Calculated properties

Calculations on Nb5ZnSb2 in I4/mcm with r2SCAN yield a ρλ product along the least favorable axis of 25.3 ×10⁻¹⁶ Ω m².
Calculations on BaCu3InS4 in Ama2, No. 40 with r²SCAN shifted to the HSE06 gap yield a calculated onset–gap separation (E_onset − E_gap) of 0.11 eV, a direct absorption edge (α = 10 μm⁻¹) of 2.96 eV, a 589 nm absorption coefficient due to k-conserving transitions of 0.83 per μm and an ideal solar cell efficiency for a 0.5 μm thick absorber with direct absorption only of 18.6 %.